Simulation summary

MACE-MPA-0 (machine-learned potential) run on hexagonal NiCuAl6 (P-6m2, no. 187) finished: volume of the unit cell = 120.6 Å³, number of atoms in the cell = 8, volume per atom = 15.07 Å³
rev-vdW-DF2 run on monoclinic TlIClF (P21/m, no. 11) finished: volume of the unit cell (Z = 2) = 235.3 Å³
DFT (PBEsol) run on rhombohedral zinc silicon nitride (R-3m, no. 166) finished: volume of the unit cell (hexagonal axes) = 102.3 Å³, number of formula units Z = 3
GFN1-xTB (tight binding) run on monoclinic Ga6N5P (Cm, no. 8) finished: volume of the unit cell = 349.6 Å³, number of formula units Z = 2, volume per atom = 14.57 Å³
HISS+SOC run on orthorhombic MoW2Rh5 (Amm2, no. 38) finished: volume of the unit cell (16 atoms) = 223.5 Å³
MACE-MPA-0 (machine-learned potential) run on AgZn3SbO6 (R-3c) finished: volume of the unit cell (hexagonal axes) = 856.7 Å³, number of formula units Z = 6
DFT (PBE) run on orthorhombic CsBiSeTe (Pmm2, no. 25) finished: volume of the unit cell (4 atoms) = 206.3 Å³
BEEF-vdW run on hexagonal AgIn5 (P-62m, no. 189) finished: volume of the unit cell (6 atoms) = 161.1 Å³
GFN1-xTB (tight binding) run on TiSi3C4 (P3m1) finished: volume of the unit cell (Z = 1) = 90.56 Å³
DFT (r2SCAN) run on tetragonal Sr3Hf2S7 (I4/mmm, no. 139) finished: volume of the unit cell = 601.3 Å³, number of atoms in the cell = 24
PET-OMat-S (machine-learned potential) run on La12NiAuIn4 (P-62m) finished: volume of the unit cell (18 atoms) = 575.1 Å³, volume per atom = 31.95 Å³
DFT (r2SCAN) run on cubic LiAl2 (Fm-3m, no. 225) finished: volume of the unit cell = 209.8 Å³, number of formula units Z = 4, volume per atom = 17.48 Å³
DFT (PBEsol) run on orthorhombic lanthanum scandate finished: volume of the unit cell (20 atoms) = 262.1 Å³, volume per atom = 13.11 Å³
PET-MAD-S 1.6 (machine-learned potential) run on cubic Ra2Sn (Fm-3m, no. 225) finished: volume of the unit cell = 623.8 Å³, number of formula units Z = 4
DFT (PBEsol) run on Sc3Zn4 (I4/mmm) finished: volume of the unit cell = 244.4 Å³, number of formula units Z = 2
DFT (PBEsol) run on AuAgIn (P63/mmc) finished: volume of the unit cell = 110.3 Å³, number of atoms in the cell = 6
PET-OMat-S+D3(BJ) (machine-learned potential) run on orthorhombic Na5LiS6 (Amm2, no. 38) finished: volume of the unit cell (24 atoms) = 490.5 Å³, volume per atom = 20.44 Å³
DFT-LDA run on orthorhombic Sc2Se2Te (Immm, no. 71) finished: volume of the unit cell (10 atoms) = 248.8 Å³
r²SCAN+U run on monoclinic Zn2TaMoO6 (P21/m, no. 11) finished: volume of the unit cell = 218.6 Å³, number of formula units Z = 2
PET-OMAD-S (machine-learned potential) run on orthorhombic WMo5 (Cmmm, no. 65) finished: volume of the unit cell (12 atoms) = 184.8 Å³, volume per atom = 15.40 Å³
r²SCAN+rVV10 run on orthorhombic NiPSe (Pbcn, no. 60) finished: volume of the unit cell (24 atoms) = 410.2 Å³
DFT (r2SCAN) run on orthorhombic Ta3GaSi (Cmmm, no. 65) finished: volume of the unit cell (20 atoms) = 320.0 Å³
r²SCANh run on orthorhombic erbium monosilicide (Cmcm, no. 63) finished: volume of the unit cell (8 atoms) = 165.8 Å³, volume per atom = 20.73 Å³
vdW-DF2 run on rhombohedral Li4TaIr3O8 (R-3m, no. 166) finished: volume of the unit cell (hexagonal axes, Z = 3) = 532.6 Å³